[r²SCAN] MoGe2 (P6222): unit cell volume = 135.3 Å³, number of formula units Z = 3
[r²SCAN] Y4C3 (I-43d, no. 220): unit-cell volume = 489.2 Å³, number of atoms in the cell = 28
[RPBE] demicheleite-(Cl) (BiSCl) (Pnma) (remark: it relaxed far from the starting structure): volume of the conventional unit cell (12 atoms) = 457.7 Å³
[r²SCAN] LaPdGaSi (R3m, no. 160): conventional cell volume (hexagonal axes) = 249.0 Å³, number of formula units Z = 3
[PET-MAD-S 1.6 (machine-learned potential)] ReMoWSe9 (P3m1, no. 156): volume of the unit cell (Z = 1) = 370.1 Å³
[r²SCAN+rVV10] SbAsTeSe2 (R3m, no. 160): volume of the unit cell (hexagonal axes, Z = 3) = 402.3 Å³, volume per atom = 26.82 Å³
[GGA-PBEsol] Nb4C3Si (P63/mmc, no. 194): unit cell volume (Z = 2) = 197.3 Å³
[r²SCAN] Hf5CuGe3 (P63/mcm, no. 193): volume of the conventional unit cell = 323.1 Å³, number of atoms in the cell = 18
[PET-OMat-S (machine-learned potential)] InBP2 (P3m1, no. 156): volume of the unit cell (4 atoms) = 72.47 Å³, volume per atom = 18.12 Å³
[GGA-PBE] Cd2SSe (R-3m): conventional cell volume (hexagonal axes, 12 atoms) = 266.6 Å³
[r²SCAN+rVV10] tin antimonide (P63/mmc, no. 194): cell volume (Z = 4) = 281.0 Å³
[rVV10] TiSi3O8 (Cmmm, no. 65): cell volume V (24 atoms) = 211.0 Å³